BiRh2Nb2Sb (space group P-4m2)
functional: HSE06 hybrid DFT
cell volume V: 120.5 Å³
number of atoms in the cell: 6
volume per atom: 20.08 Å³

Mo2CuO7 (space group P2/c)
functional: r²SCAN+U
cell volume V (60 atoms): 916.2 Å³